Computed values

When murdochite-type MnNi6O8 (Fm-3m) is calculated with spin-polarised G₀W₀@HSE06, the margin from the conduction edge up to the lowest empty d level by G0W0 from HSE06 is 0.00 eV.